First-principles data

We ran DFT-PBEsol on CuPAsN (space group I2<sub>1</sub>2<sub>1</sub>2<sub>1</sub>) and found that its cell volume V (Z = 4) is 228.1 Å³.
When Ta<sub>2</sub>Nb<sub>2</sub>VN<sub>5</sub> (space group P-6m2) is calculated with DFT-r2SCAN, the cell volume V (Z = 1) is 104.0 Å³ and the volume per atom is 10.40 Å³.
When Hf<sub>3</sub>TiN<sub>2</sub> (space group C2/m) is calculated with DFT-r2SCAN, the cell volume V is 354.0 Å³, the number of formula units Z is 4 and the volume per atom is 14.75 Å³.
We ran r2SCAN+U on Na<sub>2</sub>Fe<sub>2</sub>MoO<sub>5</sub> (space group C2) and found that its cell volume V is 435.2 Å³ and its number of formula units Z is 4.
We ran DFT-r2SCAN on K<sub>2</sub>PbCuCl<sub>6</sub> (space group Fm-3m) and found that its cell volume V is 1100 Å³ and its number of formula units Z is 4.
We ran GFN1-xTB (tight binding) on SiSn (space group P6<sub>3</sub>mc) and found that its cell volume V is 110.1 Å³, its number of formula units Z is 2 and its volume per atom is 27.52 Å³.
When Al13 Mg1 Na1 Te20 (space group #1) is calculated with r2SCAN+rVV10, the cell volume V (35 atoms) is 1119 Å³.
We ran r2SCAN+rVV10 on BaY<sub>2</sub>PdSe<sub>4</sub> (space group Cmcm) and found that its cell volume V (Z = 4) is 822.1 Å³.
We ran EAM (force field) on Ta<sub>2</sub>Ni<sub>2</sub>Al (space group P4/mbm) and found that its cell volume V (Z = 2) is 148.3 Å³.
We ran revPBE+D3(BJ) on β-cristobalite silica (space group I-42d) and found that its cell volume V (12 atoms) is 167.2 Å³.
When Ta<sub>3</sub>Nb<sub>4</sub>Rh<sub>6</sub> (space group R-3m) is calculated with DFT-r2SCAN, the cell volume V (hexagonal axes, Z = 3) is 628.3 Å³.
When LaOs<sub>2</sub>Ga<sub>2</sub>C (space group P4/mmm) is calculated with DFT-PBEsol, the cell volume V (6 atoms) is 95.01 Å³.
When Cs4RbLiO2Se (space group P4/mmm) is calculated with SevenNet-l3i5 (machine-learned potential), the cell volume V (9 atoms) is 326.1 Å³ and the volume per atom is 36.24 Å³.
When Mn8Sb16O33 (space group P1) is calculated with r2SCAN+U, the cell volume V (Z = 1) is 903.4 Å³.
When In<sub>2</sub>TeS (space group Fmmm) is calculated with DFT-PBEsol, the cell volume V is 888.6 Å³ and the number of formula units Z is 8.
We ran DFT-r2SCAN on Cu<sub>5</sub>Sb<sub>4</sub>Te<sub>5</sub> (space group R3m) and found that its cell volume V (hexagonal axes) is 1165 Å³ and its number of atoms in the cell is 42.
When CaCeH<sub>5</sub> (space group I4<sub>1</sub>md) is calculated with DFT-r2SCAN, the cell volume V is 320.0 Å³ and the number of formula units Z is 4.
We ran MACE-MPA-0 (machine-learned potential) on Mg<sub>2</sub>Ta<sub>2</sub>O<sub>7</sub> (space group C2/m) and found that its cell volume V is 309.3 Å³ and its number of formula units Z is 2.
When NaTi2CP (space group P4mm) is calculated with DFT-PBEsol, the cell volume V is 93.56 Å³, the number of atoms in the cell is 5 and the volume per atom is 18.71 Å³.
We ran Hartree-Fock on HoBi<sub>2</sub>O<sub>4</sub>Cl (space group P4/mmm) and found that its cell volume V (8 atoms) is 140.1 Å³.
We ran DFT (LDA) on InAlO<sub>3</sub> (space group R3m) and found that its cell volume V (hexagonal axes, Z = 3) is 160.1 Å³ and its volume per atom is 10.68 Å³.
We ran HSE06+D3 on NaH<sub>3</sub>O<sub>2</sub> (space group Pbca) and found that its cell volume V (48 atoms) is 419.0 Å³.
We ran BLYP on Pt (space group Fm-3m) and found that its cell volume V is 66.52 Å³ and its number of atoms in the cell is 4.
We ran DFT-PBEsol on InAl<sub>2</sub>P<sub>3</sub> (space group P3m1) and found that its cell volume V (Z = 1) is 132.1 Å³.